Computed values

Task: estimate the r²SCAN result for the barium calcium germanide BaCa4Ge3 (P4/mmm, no. 123).
Answer: ΔHf -0.65 eV/atom

Q: What does r2SCAN+rVV10 give for the rubidium manganese protactinium sulfide RbMnPaS3 (Cmcm, no. 63)?
A: The number of 4p electrons per rubidium atom in filled states is 6.0, the centroid of the occupied Rb 4p PDOS (EF = 0) is -12.23 eV, the number of 3d electrons per manganese atom in filled states is 5.5, the centroid of the occupied Mn 3d PDOS (EF = 0) is -3.01 eV, the number of 6d electrons per protactinium atom in filled states is 2.7 and the number of 5f electrons per protactinium atom in filled states is 1.8.